Compound, Space group, Functional, Result
TaRhAl2, P4/mmm, DFT (r2SCAN), states at Fermi level with spin-orbit coupling 0.29 per eV per atom; cohesive energy with spin-orbit coupling 5.71 eV/atom
Mn₄Fe₂SnSi, No. 115, DFT (r2SCAN), states at Fermi level with spin-orbit coupling 0.49 per eV per atom
Sc₃HfGeSi₇, No. 25, DFT (r2SCAN), states at Fermi level with spin-orbit coupling 0.29 per eV per atom
Y₂RhIr₃, No. 166, DFT (r2SCAN), states at Fermi level with spin-orbit coupling 0.61 per eV per atom; cohesive energy with spin-orbit coupling 6.29 eV/atom
Ba₂UCu₂As₄, No. 12, r2SCAN+rVV10, states at Fermi level with spin-orbit coupling 0.61 per eV per atom
In2GaSn3, Cmmm, DFT (r2SCAN), states at Fermi level with spin-orbit coupling 0.48 per eV per atom
Sr₈RhAu₂, No. 12, DFT (r2SCAN), states at Fermi level with spin-orbit coupling 0.64 per eV per atom